Calculated properties

non-crystalline (SiO2)0.63(GeO2)0.25(ZrO2)0.12; r2SCAN+rVV10 (remark: a learned potential made the glass; the cells have voids; this method failed its lab check; its conductivities tend to be low); κAF(100 K): 0.395 W m-1 K-1; κAF(150 K): 0.516 W m-1 K-1; κAF(200 K): 0.595 W m-1 K-1; κAF(250 K): 0.650 W m-1 K-1; κAF(400 K): 0.750 W m-1 K-1; κAF(500 K): 0.787 W m-1 K-1
amorphous Al45Si28Sr27 oxide; r2SCAN+rVV10 (remark: a learned potential made the glass; this method failed its lab check; its conductivities tend to be low); κAF(100 K): 0.417 W m-1 K-1; κAF(150 K): 0.570 W m-1 K-1; κAF(200 K): 0.676 W m-1 K-1; κAF(250 K): 0.752 W m-1 K-1; κAF(400 K): 0.880 W m-1 K-1; κAF(500 K): 0.923 W m-1 K-1
amorphous Hf64Sc36 oxide; r2SCAN+rVV10 (remark: a learned potential made the glass; this method failed its lab check; its conductivities tend to be low); κAF(600 K): 1.04 W m-1 K-1
amorphous Sb10Te90; r2SCAN+rVV10 (remark: a learned potential made the glass; this method failed its lab check; its conductivities tend to be low); κAF(100 K): 0.141 W m-1 K-1; κAF(150 K): 0.146 W m-1 K-1; κAF(200 K): 0.148 W m-1 K-1; κAF(250 K): 0.149 W m-1 K-1; κAF(400 K): 0.150 W m-1 K-1; κAF(500 K): 0.150 W m-1 K-1
amorphous In67Ga14Zn11Al8 oxide; r2SCAN+rVV10 (remark: a learned potential made the glass; this method failed its lab check; its conductivities tend to be low); κAF(100 K): 0.440 W m-1 K-1; κAF(150 K): 0.577 W m-1 K-1; κAF(200 K): 0.671 W m-1 K-1; κAF(250 K): 0.735 W m-1 K-1; κAF(400 K): 0.833 W m-1 K-1; κAF(500 K): 0.862 W m-1 K-1
non-crystalline 53.7Ta2O5·31.5Y2O3·14.8ZrO2; r2SCAN+rVV10 (remark: a learned potential made the glass; this method failed its lab check; its conductivities tend to be low); κAF(600 K): 0.902 W m-1 K-1
amorphous P15Te50S35; r2SCAN+rVV10 (remark: a learned potential made the glass; this method failed its lab check; its conductivities tend to be low); κAF(600 K): 0.135 W m-1 K-1
non-crystalline Ge25Si11Se64; r2SCAN+rVV10 (remark: a learned potential made the glass; this method failed its lab check; its conductivities tend to be low); κAF(600 K): 0.156 W m-1 K-1
non-crystalline 53.6La2O3·28.2Ta2O5·9.1ZrO2·9.1TeO2; r2SCAN+rVV10 (remark: a learned potential made the glass; this method failed its lab check; its conductivities tend to be low); κAF(600 K): 0.781 W m-1 K-1
non-crystalline Si44C56 (mass density 2.537 g cm⁻³); r2SCAN+rVV10 (remark: a learned potential made the glass; the glass is under strong stress; this method failed its lab check; its conductivities tend to be low); κAF(600 K): 1.42 W m-1 K-1
non-crystalline 19.5Ga2O3·37.6SnO2·14.8In2O3·28.2ZnO; r2SCAN+rVV10 (remark: a learned potential made the glass; this method failed its lab check; its conductivities tend to be low); κAF(600 K): 0.900 W m-1 K-1
non-crystalline Si0.61Y0.39O1.119N0.457; r2SCAN+rVV10 (remark: a learned potential made the glass; this method failed its lab check; its conductivities tend to be low); κAF(600 K): 0.952 W m-1 K-1